First-principles data

Within r2SCAN, Rb2CaThO4 (P2/m) is found to have a shortest Th–neighbor distance in the first coordination shell of 2.279 Å and a longest Th–neighbour distance in the first coordination sphere of 2.383 Å.